Simulation summary

When Si₃B₂N₆ (R3̄c, rhombohedral) is calculated with diffusion Monte Carlo on cohesion (with LDA's fixed nodes, against r2SCAN), the correction by diffusion Monte Carlo to the cohesive energy is 0.00 eV per atom.
We ran DFT-r2SCAN on Ir₅Ti₂Si (Pbam, orthorhombic) and found that its colour CIELAB (L*) is 80, its colour CIELAB (a*) is 1, its colour CIELAB (b*) is -3 and its colour CIELAB (C*) is 3.
When InVSbF₆ (P3, trigonal) (spins up-up-down) is calculated with rev-vdW-DF2, the theoretical band gap is 0.7 eV.
We ran DFT-HSE06 on a (001)-oriented SnMgAg₂S₄ surface (P4̄2m, tetragonal) (outermost layer a half-occupied layer of Ag, subsurface 2 S, from the bulk band edges) and found that its surface ionization energy is 5.8 eV.
We ran r2SCAN+rVV10 with HSE06 band edges on Zn vacancy in Zn2TeSe (I-42d) (remark: further charges may be stable) and found that its transition level above valence band (-1/-2) is 0.83 eV and its transition level below conduction band (-1/-2) is 1.46 eV.
We ran DFT-r2SCAN on Tl₃B₃S₁₀ (P1̄, triclinic) and found that its formation energy is -0.4 eV per atom.
When In₄Sc₅ (P6₃/mcm, hexagonal) is calculated with DFT-r2SCAN, the net magnetic moment is 0.1 μB per atom.
We ran DFT-r2SCAN on full-Heusler AlNbFe₂ (at 300 K) and found that its frequency below which heat is carried (50%) is 154 cm-1 and its frequency below which heat is carried (90%) is 277 cm-1.
When Ni12SiSb3 (P4/mmm) is calculated with DFT-r2SCAN, the electrons per atom (filled shells, Sb 5p) is 3.5 and the band centre from the Fermi level (filled shells, Sb 5p) is -5.58 eV.
We ran DFT-r2SCAN on a (0001)-oriented Al₃NiSc₃Ge₂ surface (P6̄2m, hexagonal) (outermost layer Sc₃Ni, subsurface Al₃Ge₂ and, on the other side, outermost layer Al₃Ge₂, subsurface Sc₃Ni) and found that its mean surface energy is 1.93 J/m² and its mean tensile surface stress averaged over directions is 2.1 N/m.
We ran PET-OMat-S (machine-learned potential) on SiGeN₂O (P1, triclinic) (-0.75% biaxial strain in the (001) plane) and found that its lowest optical phonon at the zone centre (negative if imaginary) is 145.8 cm⁻¹.
We ran DFT-r2SCAN on In₃Ni₁₂Mo (P4/mmm, tetragonal) and found that its electrons per atom (filled shells, Mo 4d) is 5.3, its band centre from the Fermi level (filled shells, Mo 4d) is -3.82 eV, its electrons per atom (filled shells, Ni 3d) is 8.9, its band centre from the Fermi level (filled shells, Ni 3d) is -1.92 eV, its electrons per atom (filled shells, In 5s) is 1.3 and its band centre from the Fermi level (filled shells, In 5s) is -6.77 eV.
When electrons in rock-salt LaN (Fm-3m) is calculated with HSE06 + spin-orbit coupling, the Seebeck coefficient at 300 K (doping 1e+18 per cm³) is -448 μV/K, the Seebeck coefficient at 300 K (doping 1e+19 per cm³) is -254 μV/K, the Seebeck coefficient at 300 K (doping 1e+20 per cm³) is -94 μV/K and the Seebeck coefficient at 300 K (doping 1e+21 per cm³) is -25 μV/K.
We ran DFT-r2SCAN on NiNdSi₂ (Cmcm, orthorhombic) and found that its electrons per atom (filled shells, Nd 5d) is 2.4, its band centre from the Fermi level (filled shells, Nd 5d) is -2.75 eV, its electrons per atom (filled shells, Ni 3d) is 8.9, its band centre from the Fermi level (filled shells, Ni 3d) is -2.49 eV, its electrons per atom (filled shells, Si 3p) is 2.9 and its band centre from the Fermi level (filled shells, Si 3p) is -3.42 eV.
We ran DFT-r2SCAN on Nb₅TiC₆ (C2/m, monoclinic) and found that its resistivity times mean free path along worst axis is 10.3 ×10⁻¹⁶ Ω m².
When amorphous In60Ga35Sn5 oxide is calculated with r2SCAN+rVV10 (remark: a learned potential made the glass), the electronic dielectric constant is 4.25 and the static dielectric constant is 15.5.